First-principles data

r²SCAN gives the Mg-Pt-In compound Mg2Pt2In (P4/mbm, tetragonal) a N(EF) of 0.24 per eV per atom.

r2SCAN+U gives Ca2MnWO6 (P21/c) a main component Vzz of the EFG tensor at Ca of -2.35 ×10²¹ V/m², an EFG asymmetry (Ca) of 0.43, an absolute value of eQV_zz/h at the calcium nucleus of 2.32 MHz, a highest-frequency Ca NQR line of 0.488 MHz, a main component Vzz of the EFG tensor at Mn of -1.01 ×10²¹ V/m² and an EFG asymmetry (Mn) of 0.58.

r²SCAN predicts that YMg2SnN (P4/mmm) has a volume-normalized absorption cross section of a small nanosphere in water (400–700 nm) of 12 μm²/μm³ and a volume-normalized absorption cross section of a small nanosphere in water (700–1350 nm) of 4.0 μm²/μm³.

HSE06 + SOC predicts that Ge1 Te4 Zr1 (Cmc21, orthorhombic) has an intrinsic conductivity normalised by the relaxation time τ at room temperature of 7.4e-06 ×10¹⁸ per Ω m s, an intrinsic conductivity normalised by the relaxation time τ at 600 K of 0.0089 ×10¹⁸ per Ω m s and an intrinsic conductivity normalised by the relaxation time τ at 900 K of 0.13 ×10¹⁸ per Ω m s.

r2SCAN+rVV10 predicts that the rhombohedral AgInO2(11-20)/monoclinic Ba2Bi2O5(011) interface has a work of separation W_sep of 1.21 J/m², a shortest nearest-neighbor distance across the interface of 2.11 angstrom and an interfacial dipole of 1.78 eV.

HSE06 gives negative charge carriers (e⁻) in dysprosium silver telluride DyAgTe2 (P-421m, tetragonal) a Seebeck coefficient at room temperature and a carrier concentration of 1e+18 cm⁻³ of -469 μV/K, a Seebeck coefficient at room temperature and a carrier concentration of 1e+19 cm⁻³ of -278 μV/K, a Seebeck coefficient at room temperature and a carrier concentration of 1e+20 cm⁻³ of -130 μV/K and a Seebeck coefficient at room temperature and a carrier concentration of 1e+21 cm⁻³ of -49 μV/K.

r2SCAN+rVV10 shifted to the HSE06 gap predicts that the potassium strontium indium chloride KSrInCl6 (P-31c, trigonal) has a long-wavelength refractive index of 1.66, a high-frequency dielectric constant of 2.74, a real refractive index (589 nm) of 1.68, a birefringence in the long-wavelength limit of 0.017, a double refraction for 589 nm light of 0.018 and a constringence of 41.

r2SCAN shifted to the HSE06 gap gives Cr1 H1 La1 O5 (P21/c, monoclinic) a principal refractive index at 589 nm (22° from a) of 2.11, a refractive index at 589 nm for light polarized along b of 2.15 and a refractive index (589 nm, 44° from c) of 2.15.

r2SCAN+rVV10 predicts that C18H48Ge4Si (R3, rhombohedral) has a Pugh's ratio B/G of 1.85, a longitudinal acoustic velocity of 3.38 km/s, a vt of 1.90 km/s, an average speed of sound of 2.11 km/s, a Debye temperature of 302 K and a minimum lattice thermal conductivity of 0.92 W/m-K.

r²SCAN predicts that an isolated Pt impurity in cubic vanadium mononitride (remark: it replaces N; with a chemical potential of -1.58 eV for the replaced atom) has a solution energy referenced to the solute's elemental chemical potential of 3.94 eV.

r2SCAN+U gives the potassium zinc manganese fluoride K2ZnMnF6 (Fm-3m, cubic) a CBM effective mass of 0.51 m0.

r2SCAN with HSE06 band edges gives a N_O center in F1 Na1 O4 P1 Y1 (C2/m, monoclinic) (Wyckoff position 8j (0.19, 0.32, 0.65)) a no. of unpaired electrons for defect charge +2 of 1, a no. of unpaired electrons for defect charge +1 of 0.00, a no. of unpaired electrons for defect charge 0 of 1 and a no. of unpaired electrons for defect charge -1 of 0.00.

r²SCAN gives the calcium palladium platinum silicide Ca2Pd3PtSi4 (P-4m2, tetragonal) an elastic constant C11 of 172 GPa, an elastic constant C12 of 59.4 GPa, an elastic constant C13 of 108 GPa, an elastic constant C33 of 170 GPa, an elastic constant C44 of 48.9 GPa and an elastic constant C66 of 18.8 GPa.

r²SCAN predicts that the titanium tin oxide Ti3SnO8 (P2, monoclinic) (remark: signs depend on the cell's orientation) has a second-harmonic generation coefficient d22 of -6.95 pm/V, a second-harmonic generation coefficient d14 of -2.90 pm/V, a second-harmonic generation coefficient d16 of -1.80 pm/V and a second-harmonic generation coefficient d23 of -1.75 pm/V.

HSE06 gives tungsten(VI) chloride (P-31m, trigonal) (in the unit cell of TcCl6) a calculated Eg^dir of 2.268 eV.

vdW-DF-cx gives TaNb2MoS8 (P-6m2) a calculated band gap of 0.00 eV.